| Crystal | Space group | Functional | Result |
|---|---|---|---|
| triclinic HfZr₃Se₈ | P1 | r2SCAN | cell volume 278.6 Å³; number of atoms in the cell 12 |
| monoclinic Rb₂AcYTe₄ | P2/m | r2SCAN | cell volume 327.0 Å³; number of atoms in the cell 8; volume per atom 40.88 Å³ |
| orthorhombic Sc₃Se₄ | Cmmm | r2SCAN | cell volume 318.6 Å³; number of formula units Z 2; volume per atom 22.76 Å³ |
| cubic ScAgLi₂ | Fm-3m | MS0 | cell volume (Z = 4) 272.0 Å³ |
| rhombohedral CuZn | R-3m | MACE-MPA-0 (machine-learned potential) | cell volume (hexagonal axes) 78.56 Å³; number of atoms in the cell 6; volume per atom 13.09 Å³ |
| trigonal lanthanum lutetium oxide (LaLuO₃) | P3m1 | PBE | cell volume (Z = 1) 73.57 Å³; volume per atom 14.71 Å³ |
| cubic Li₂PdSb | F-43m | SevenNet-l3i5 (machine-learned potential) | cell volume 260.6 Å³; number of atoms in the cell 16 |
| cubic GeCo | Pm-3m | SCAN | cell volume 24.16 Å³; number of atoms in the cell 2; volume per atom 12.08 Å³ |
| Heusler LiIrGa₂ | - | PBEsol | cell volume (Z = 4) 219.6 Å³ |
| HgBeP | P63/mmc | optPBE-vdW | cell volume (6 atoms) 112.4 Å³ |
| trigonal GaBNAs | P3m1 | MACE-MPA-0 (machine-learned potential) | cell volume 52.95 Å³; number of formula units Z 1 |
| rhombohedral Sr₃MgIrO₆ | R-3c | r2SCAN | cell volume (hexagonal axes) 893.6 Å³; number of formula units Z 6 |